DFT results

formula & symmetry & theory & result \\
\hline
K$_{2}$AgAl$_{3}$F$_{12}$ & R$\bar{3}$m & r²SCAN shifted to the HSE06 gap & long-wavelength refractive index 1.40; high-frequency relative permittivity 1.96; index of refraction n for 589 nm light 1.41; birefringence Δn at long wavelengths 0.002; birefringence at a wavelength of 589 nm 0.001; Abbe's number 110 \\
K$_{3}$Ac$_{2}$PuSe$_{6}$ & C2/m & r²SCAN+rVV10 shifted to the HSE06 gap & long-wavelength refractive index 2.07; high-frequency relative permittivity 4.29; index of refraction n for 589 nm light 2.14; birefringence Δn at long wavelengths 0.111; birefringence at a wavelength of 589 nm 0.133; Abbe's number 21 \\
TlMnGaF6 & P312 & r²SCAN+U shifted to the HSE06 gap & long-wavelength refractive index 1.53; high-frequency relative permittivity 2.34; index of refraction n for 589 nm light 1.54; birefringence Δn at long wavelengths 0.002; birefringence at a wavelength of 589 nm 0.003; Abbe's number 48 \\
Rb$_{3}$AcNp$_{2}$S$_{6}$ & C2/m & r²SCAN+rVV10 shifted to the HSE06 gap & long-wavelength refractive index 2.24; high-frequency relative permittivity 5.02; index of refraction n for 589 nm light 2.62; birefringence Δn at long wavelengths 0.268; birefringence at a wavelength of 589 nm 0.679; direct absorption onset at α = 1 μm⁻¹ 1.97 eV \\
Rb$_{2}$CdCl$_{4}$ & I4/mmm & r²SCAN+rVV10 shifted to the HSE06 gap & long-wavelength refractive index 1.66; high-frequency relative permittivity 2.76; index of refraction n for 589 nm light 1.69; birefringence Δn at long wavelengths 0.003; birefringence at a wavelength of 589 nm 0.003; Abbe's number 39 \\
LaAgO3 & Pbcm & r²SCAN shifted to the HSE06 gap & long-wavelength refractive index 2.36; high-frequency relative permittivity 5.58; index of refraction n for 589 nm light 2.56; birefringence Δn at long wavelengths 0.402; birefringence at a wavelength of 589 nm 0.534; direct absorption onset at α = 1 μm⁻¹ 2.84 eV \\
Ra$_{2}$H$_{2}$S & P$\bar{3}$m1 & r²SCAN+rVV10 shifted to the HSE06 gap & long-wavelength refractive index 1.96; high-frequency relative permittivity 3.82; index of refraction n for 589 nm light 2.03; birefringence Δn at long wavelengths 0.017; birefringence at a wavelength of 589 nm 0.024; Abbe's number 17 \\
Ba1 Cu1 O7 Po2 & Ama2 & r²SCAN shifted to the HSE06 gap & long-wavelength refractive index 2.32; high-frequency relative permittivity 5.40; index of refraction n for 589 nm light 2.64; birefringence Δn at long wavelengths 0.288; birefringence at a wavelength of 589 nm 0.436; direct absorption onset at α = 1 μm⁻¹ 1.67 eV \\
Rb$_{2}$PuCl$_{5}$ & Pnma & r²SCAN+rVV10 shifted to the HSE06 gap & long-wavelength refractive index 1.68; high-frequency relative permittivity 2.82; index of refraction n for 589 nm light 1.70; birefringence Δn at long wavelengths 0.012; birefringence at a wavelength of 589 nm 0.017; Abbe's number 48 \\
GaSeS & P1 & r²SCAN+rVV10 shifted to the HSE06 gap & long-wavelength refractive index 2.61; high-frequency relative permittivity 6.80; index of refraction n for 589 nm light 2.85; birefringence Δn at long wavelengths 0.538; birefringence at a wavelength of 589 nm 0.704; direct absorption onset at α = 1 μm⁻¹ 1.95 eV \\
K$_{2}$CeBiSe$_{4}$ & P2/m & r²SCAN+rVV10 shifted to the HSE06 gap & long-wavelength refractive index 2.34; high-frequency relative permittivity 5.47; index of refraction n for 589 nm light 2.45; birefringence Δn at long wavelengths 0.178; birefringence at a wavelength of 589 nm 0.221; direct absorption onset at α = 1 μm⁻¹ 4.09 eV \\
AgCoSe$_{2}$ & R$\bar{3}$m & r²SCAN shifted to the HSE06 gap & long-wavelength refractive index 3.33; high-frequency relative permittivity 11.1; index of refraction n for 589 nm light 4.57; birefringence Δn at long wavelengths 0.032; birefringence at a wavelength of 589 nm 0.259; direct absorption onset at α = 1 μm⁻¹ 2.00 eV \\